DFT results

[r2SCAN+U] FeRuO4 (I41md), at 600 K: phonon frequency below which 50% of the heat is carried for a grain size of 100 nm = 104 cm⁻¹, phonon frequency below which 90% of the heat is carried for a grain size of 100 nm = 231 cm⁻¹
[r2SCAN+U] MoGaMnO6 (P42nm, tetragonal), at 300 K: phonon frequency below which 50% of the heat is carried for a grain size of 100 nm = 123 cm⁻¹, phonon frequency below which 90% of the heat is carried for a grain size of 100 nm = 266 cm⁻¹